Calculated properties

crystal & symmetry & case & method & remark & result \\
\hline
gold zinc germanide AuZn$_{2}$Ge & P6$_{3}$/mmc, #194 & - & DFT-PBEsol & - & lowest optical phonon at the zone centre (negative if imaginary) -103.7 cm⁻¹ \\
amorphous Hf$_{0.67}$Zr$_{0.33}$O$_{1.61}$N$_{0.26}$ & - & - & r2SCAN+rVV10 & a learned potential made the glass & mean Born charge (Hf) 4.99 e; mean Born charge (N) -3.17 e; mean Born charge (O) -2.61 e; mean Born charge (Zr) 5.08 e \\
magnesium tungsten oxide MgW$_{4}$O$_{12}$ & P1, #1 & - & r2SCAN+U and HSE06 & - & largest longitudinal e 3.46 C/m²; largest longitudinal d 18.5 pC/N; largest shear d 28.0 pC/N; size of hydrostatic d 6.5 pC/N; largest longitudinal g 48.7 mV m/N; largest thickness coupling k2 14.9 % \\
TlLa5Te4 & I4/m & - & r2SCAN+rVV10 & - & mean interband ε2 from 800 to 2500 nm 15 \\
BiSb$_{3}$Se$_{4}$Te$_{2}$ & Cm, #8 & two-dimensional crystal, 3 layers & HSE06+D3 & - & cleavage energy 0.23 J/m² \\
Ba$_{6}$TeS$_{5}$ & C2/m, #12 & - & r2SCAN+rVV10 & - & nearest neighbours (Ba–S) 3.11 Å; nearest neighbours (Ba–Te) 3.38 Å \\
Ba$_{2}$P$_{2}$Se$_{6}$ & P2$_{1}$/c, #14 & - & r2SCAN+rVV10 & - & elastic constant (C46) -5.4 GPa \\
Ti$_{8}$C$_{3}$As$_{2}$N$_{3}$ & P-3m1, #164 & - & DFT-r2SCAN & - & resistivity times mean free path along worst axis 23.9 ×10⁻¹⁶ Ω m² \\
Tl2Mg3Cl8 & C2/m & - & r2SCAN+rVV10 & - & energy of formation -1.90 eV per atom \\
Bi$_{4}$SeTe$_{5}$ & R-3m, #166 & -0.8% uniaxial strain along [1-100] & r2SCAN+rVV10 & without LO-TO splitting & top optical phonon 154 cm⁻¹ \\
Hg$_{4}$Zn$_{2}$S$_{3}$Se$_{3}$ & P3m1, #156 & -1.5% biaxial strain in the (0001) plane & DFT-r2SCAN & - & lowest optical phonon at the zone centre (negative if imaginary) 14.18 cm⁻¹ \\
Zr$_{2}$Se$_{3}$Te & C2/m, #12 & - & TASK & - & computed smallest direct gap 0.566 eV \\